First-principles data

Within SevenNet-0 (machine-learned potential), MnZn4S5 [P63mc] is found to have a unit cell volume (20 atoms) of 412.0 Å³.
Within DFT (PBE), Au3CuSn4 [P2/m] is found to have a unit-cell volume (8 atoms) of 181.9 Å³.
Ga1 Mn2 Y2 [Cmmm] was studied in r²SCAN+rVV10, where its unit cell volume (10 atoms) equals 193.5 Å³ and its volume per atom equals 19.35 Å³.
Hf2 Ni1 Si3 [Fmmm] was studied in DFT (r2SCAN), where its unit cell volume equals 737.8 Å³, its number of atoms in the cell equals 48 and its volume per atom equals 15.37 Å³.
Within DFT (PBEsol), 4H-Ge is found to have a conventional cell volume (8 atoms) of 183.7 Å³.
Within PET-OMat-S+D3(BJ) (machine-learned potential), S3 Se1 Sn2 [Pm] is found to have a unit cell volume of 141.7 Å³ and a number of formula units Z of 1.
Within DFT (r2SCAN), Ba1 Ga1 I1 O6 [P312] is found to have a unit cell volume of 134.2 Å³, a number of atoms in the cell of 9 and a volume per atom of 14.91 Å³.
Ba3 Ca1 [Pmm2] was studied in hybrid DFT (HSE06), where its unit cell volume equals 244.1 Å³ and its number of formula units Z equals 1.